rhombohedral BaCo(SeO4)2 (R-3) / r2SCAN+U / site moments (Co) 2.65 μB
hexagonal Sr5Cr3O12F (P6_3) / r2SCAN+U / magnetisation 0.11 T